DFT results

Compound & Symmetry & Functional & Result \\
\hline
ilmenite-type MgSnO3 & R-3 & r2SCAN & conventional cell volume (hexagonal axes) 338.7 Å³; number of atoms in the cell 30 \\
sodium bismuth fluoride (NaBiF₄) & #123 & PBEsol & volume of the unit cell (Z = 1) 85.44 Å³ \\
Mn$_{3}$Sn$_{3}$Te$_{2}$O$_{16}$ & Cm & r2SCAN+U & unit cell volume (48 atoms) 615.8 Å³ \\
Tl$_{4}$TeO$_{5}$ & P$\bar{1}$ & r2SCAN & unit cell volume 374.6 Å³; number of atoms in the cell 20 \\
La$_{6}$ZnInC$_{2}$ & P4/mmm & PBE & unit cell volume (10 atoms) 286.8 Å³; volume per atom 28.68 Å³ \\
Ra$_{3}$Sr$_{3}$Te$_{2}$O$_{4}$ & P$\bar{1}$ & r2SCAN & unit-cell volume (Z = 1) 371.2 Å³ \\
TlPrP$_{2}$Se$_{6}$ & P2$_{1}$/c & r2SCAN+rVV10 & volume of the unit cell (Z = 4) 1064 Å³ \\
TlF & Pm$\bar{3}$m & vdW-DF-cx & unit cell volume (2 atoms) 37.09 Å³ \\
Pd$_{3}$PtCd$_{2}$ & P4/mmm & r2SCAN+SOC & unit cell volume 97.23 Å³; number of atoms in the cell 6; volume per atom 16.21 Å³ \\
Ca$_{4}$Ag$_{3}$AuPb$_{8}$ & I$\bar{4}$2m & r2SCAN & unit cell volume 848.9 Å³; number of atoms in the cell 32; volume per atom 26.53 Å³ \\
cubic perovskite BaRuO$_{3}$ & - & CHGNet 0.3.0 (machine-learned potential) & unit cell volume 66.93 Å³; number of atoms in the cell 5; volume per atom 13.39 Å³ \\
TaNbAgCl$_{12}$ & P1 & BEEF-vdW & unit cell volume (Z = 1) 431.6 Å³ \\
chalcopyrite CuInSe$_{2}$ & - & r2SCAN+rVV10 & unit cell volume (16 atoms) 387.2 Å³ \\
Al$_{4}$Si$_{2}$SeS & I$\bar{4}$ & HSE12 & volume of the unit cell (16 atoms) 357.0 Å³; volume per atom 22.31 Å³ \\
NaGaGeO$_{4}$ & I$\bar{4}$ & r2SCAN & cell volume V (Z = 2) 199.2 Å³ \\
CaAg$_{2}$GeS$_{4}$ & I222 & PET-OMat-S (machine-learned potential) & volume of the unit cell 364.6 Å³; number of formula units Z 2 \\
VO & P4/nmm & optPBE-vdW & unit cell volume (4 atoms) 36.35 Å³ \\
MgAl & Pm$\bar{3}$m & r2SCAN & unit cell volume 37.66 Å³; number of formula units Z 1 \\
PdCoSe$_{2}$ & R$\bar{3}$m & PET-OMat-S (machine-learned potential) & unit cell volume (hexagonal axes) 223.0 Å³; number of atoms in the cell 12 \\
FeIn$_{17}$Mo$_{3}$O$_{36}$ & P1 & r2SCAN & volume of the conventional unit cell 697.1 Å³; number of formula units Z 1 \\
Li2NiZnSb2 & Pna21 & r2SCAN & cell volume 440.2 Å³; number of atoms in the cell 24; volume per atom 18.34 Å³ \\
Be$_{3}$Zn$_{3}$S$_{2}$Se$_{4}$ & Cm & SevenNet-l3i5 (machine-learned potential) & cell volume V (24 atoms) 464.8 Å³ \\
MnPt2Sn & Fm-3m & PBEsol & volume of the conventional unit cell 257.2 Å³; number of formula units Z 4 \\
Li$_{2}$SbNbO$_{6}$ & Amm2 & PBEsol & conventional cell volume (Z = 2) 284.3 Å³; volume per atom 14.21 Å³ \\